First-principles data

Compound	Symmetry	Method	Result
Sr4LaAg5	P4/mmm, No. 123	DFT (r2SCAN)	unscreened Drude plasma energy 4.16 eV; unscreened plasma energy (minimum over polarisation directions) 3.69 eV; lowest plasmon energy 10.14 eV; negative of the ratio of the real to the imaginary part of the permittivity at 633 nm 0.18; solar absorptivity of the opaque material 40 %; visible light transmittance of a 10 nm film 44 %
Ba2PdCuAl6	R-3m, No. 166	DFT (r2SCAN)	unscreened Drude plasma energy 3.16 eV; unscreened plasma energy (minimum over polarisation directions) 3.08 eV; lowest plasmon energy 11.61 eV; solar absorptivity of the opaque material 42 %; visible light transmittance of a 10 nm film 18 %; spectral width of the indefinite-permittivity range 0.00 eV
Ca2Cu3Ga4Al	P-4m2	DFT (r2SCAN)	unscreened Drude plasma energy 6.02 eV; unscreened plasma energy (minimum over polarisation directions) 5.13 eV; lowest plasmon energy 13.43 eV; negative of the ratio of the real to the imaginary part of the permittivity at 633 nm 0.54; solar absorptivity of the opaque material 31 %; visible light transmittance of a 10 nm film 31 %
MgPt4In3	I4/mmm, No. 139	DFT (r2SCAN)	unscreened Drude plasma energy 7.43 eV; unscreened plasma energy (minimum over polarisation directions) 5.44 eV; lowest plasmon energy 14.72 eV; negative of the ratio of the real to the imaginary part of the permittivity at 633 nm 0.93; solar absorptivity of the opaque material 31 %
HfRe2	P63/mmc	DFT (r2SCAN)	unscreened Drude plasma energy 4.23 eV; unscreened plasma energy (minimum over polarisation directions) 4.08 eV; negative of the ratio of the real to the imaginary part of the permittivity at 633 nm 0.04; solar absorptivity of the opaque material 38 %; visible light transmittance of a 10 nm film 14 %; spectral width of the indefinite-permittivity range 0.00 eV
Pd5Te	C2/m, No. 12	DFT (r2SCAN)	unscreened Drude plasma energy 3.49 eV; unscreened plasma energy (minimum over polarisation directions) 2.96 eV; negative of the ratio of the real to the imaginary part of the permittivity at 633 nm 0.35; solar absorptivity of the opaque material 38 %; visible light transmittance of a 10 nm film 27 %; spectral width of the indefinite-permittivity range 0.00 eV
Ni2ZnIn	Fm-3m, No. 225	DFT (r2SCAN)	unscreened Drude plasma energy 6.90 eV; lowest plasmon energy 13.04 eV; negative of the ratio of the real to the imaginary part of the permittivity at 633 nm 0.49; solar absorptivity of the opaque material 39 %; visible light transmittance of a 10 nm film 48 %; interband ε_2 averaged over 800–2500 nm 7.5
NiIrCu2	P4mm, No. 99	DFT (r2SCAN)	unscreened Drude plasma energy 5.17 eV; unscreened plasma energy (minimum over polarisation directions) 4.42 eV; negative of the ratio of the real to the imaginary part of the permittivity at 633 nm 0.68; solar absorptivity of the opaque material 28 %; visible light transmittance of a 10 nm film 19 %; spectral width of the indefinite-permittivity range 0.00 eV
Y3Ge2Se	Immm, No. 71	DFT (r2SCAN)	unscreened Drude plasma energy 3.45 eV; unscreened plasma energy (minimum over polarisation directions) 2.86 eV; lowest plasmon energy 15.50 eV; solar absorptivity of the opaque material 56 %; visible light transmittance of a 10 nm film 48 %; spectral width of the indefinite-permittivity range 0.00 eV
NbWPt14	P4/mmm, No. 123	DFT (r2SCAN)	unscreened Drude plasma energy 4.61 eV; unscreened plasma energy (minimum over polarisation directions) 3.10 eV; negative of the ratio of the real to the imaginary part of the permittivity at 633 nm 0.47; solar absorptivity of the opaque material 29 %; visible light transmittance of a 10 nm film 12 %; spectral width of the indefinite-permittivity range 0.00 eV
La3Co2	R-3c, No. 167	DFT (r2SCAN)	unscreened Drude plasma energy 2.53 eV; unscreened plasma energy (minimum over polarisation directions) 2.44 eV; lowest plasmon energy 10.00 eV; negative of the ratio of the real to the imaginary part of the permittivity at 633 nm 0.00; solar absorptivity of the opaque material 39 %; visible light transmittance of a 10 nm film 17 %
Nb13Au3	Pmmm	DFT (r2SCAN)	unscreened Drude plasma energy 2.44 eV; unscreened plasma energy (minimum over polarisation directions) 2.23 eV; lowest plasmon energy 20.31 eV; negative of the ratio of the real to the imaginary part of the permittivity at 633 nm 0.28; solar absorptivity of the opaque material 32 %; visible light transmittance of a 10 nm film 14 %